At the MACE-MPA-0+D3(BJ) (machine-learned potential) level, tin(IV) sulfide (SnS2) in Pbcn, No. 60 shows a conventional cell volume of 263.6 Å³ and a number of atoms in the cell of 12.
At the BEEF-vdW level, the Au-Pt compound Au7Pt in Fm-3m, No. 225 shows a conventional cell volume (32 atoms) of 583.3 Å³.
At the GFN1-xTB (tight binding) level, WTiS2Se2 in P3m1 shows a conventional cell volume (Z = 1) of 107.0 Å³.
According to SevenNet-0 (machine-learned potential), the strontium tantalum sulfide Sr6TaS8 in Fm-3m, No. 225 has a conventional cell volume (Z = 4) of 1690 Å³.
At the r2SCAN level, PtSbSe in Pmn2_1, No. 31 shows a conventional cell volume (6 atoms) of 135.7 Å³ and a volume per atom of 22.62 Å³.
At the r2SCAN level, the niobium indium aluminum carbide Nb4InAlC2 in P-6m2, No. 187 shows a conventional cell volume of 121.5 Å³ and a number of formula units Z of 1.
According to PBEsol, cubic perovskite lead hafnate has a conventional cell volume (Z = 1) of 69.26 Å³ and a volume per atom of 13.85 Å³.
At the r²SCAN+rVV10 level, the barium silver selenide BaAg2Se2 in P-3m1, No. 164 shows a conventional cell volume (5 atoms) of 130.9 Å³.
At the r2SCAN level, KAsS2 in Cc, No. 9 shows a conventional cell volume of 472.3 Å³ and a number of atoms in the cell of 16.
According to PBEsol, the strontium zirconium tantalum oxide Sr2ZrTaO6 in I4/m, No. 87 has a conventional cell volume (Z = 2) of 266.3 Å³.
At the r2SCAN level, H-type lanthanum disilicate shows a conventional cell volume (44 atoms) of 582.1 Å³.
At the PBEsol level, the indium copper oxide InCuO in Cmme, No. 67 shows a conventional cell volume (Z = 4) of 204.3 Å³.
At the r2SCAN level, the strontium indium rhenium oxide Sr2InReO6 in P2_1/c, No. 14 shows a conventional cell volume (20 atoms) of 264.0 Å³ and a volume per atom of 13.20 Å³.
At the r²SCAN+SOC level, LaOs2Zn2C in P4/mmm shows a conventional cell volume (6 atoms) of 95.60 Å³ and a volume per atom of 15.93 Å³.
According to PBE, the indium gallium aluminum nitride InGaAl2N4 in P-42m, No. 111 has a conventional cell volume (8 atoms) of 97.12 Å³.
At the HISS level, SrPdGa2Si in C2 shows a conventional cell volume of 192.5 Å³ and a number of atoms in the cell of 10.